Compound  Space group  Method  Result
BaCu₄P₂  No. 65  DFT-r2SCAN  DOS within ~0.2 eV of E_F 0.353 states/eV per atom
C16H14N4O2S  P-1  r2SCAN+rVV10  energy above the convex hull 274 meV per atom; E_coh per atom 5.03 eV per atom; density ρ 1.57 g cm⁻³